Computed values

Crystal; Space group; Method; B [GPa]
BaNb2O6; Pmma; DFT (r2SCAN); 141